Computed values

## VNiRuGe [I-4m2]
r2SCAN results
Curie point T_c: 139 K
mean-field ordering temperature: 159 K
Curie–Weiss temperature: 159 K
magnon bandwidth: 111 meV

## CaAl4O7 [C2/c], (100) surface, ending in half a plane of CaO over AlO2, from the bulk band edges
HSE06 results
surface ionization energy: 7.33 eV

## Li2ZrGeO [P4/mmm]
r2SCAN results
nearest-neighbour bond length d(Li–O): 1.96 Å
nearest-neighbour bond length d(Zr–O): 2.18 Å
nearest-neighbour bond length d(Zr–Ge): 2.78 Å

## Ag4OF [P2/m]
r2SCAN results
μ_0M_s: 0.025 T
spin polarization P at the Fermi energy: -45 %